1. CdRuCaH₆ [Cm], on the lattice of BaRuCdH6: DFT (PBEsol) computed VBM–CBM gap 1.47 eV
2. AlN [Pm-3n]: DD-r²SCANH computed VBM–CBM gap 5.04 eV [measured: AlN (phase not stated): band gap = 6.28 eV (5 K, direct, optical absorption)]
3. InCo₂Fe₂ [R-3m]: HSE06 hybrid DFT computed VBM–CBM gap 0.00 eV
4. PaHo₃Rb₃S₈ [R-3m]: HSE06 hybrid DFT (remark: 4f levels left out) computed VBM–CBM gap 1.85 eV